First-principles data

We ran r2SCAN+rVV10 on NbSe2Br2 in C2/m, No. 12 (T = 600 K) and found that its frequency below which heat is carried in 100 nm grains (50%) is 41 cm-1 and its frequency below which heat is carried in 100 nm grains (90%) is 79 cm-1.

When Pr(SO4)(OH) in P2_1/c, No. 14 (T = 300 K) is calculated with r²SCAN, the frequency below which heat is carried in 100 nm grains (50%) is 60 cm-1 and the frequency below which heat is carried in 100 nm grains (90%) is 179 cm-1.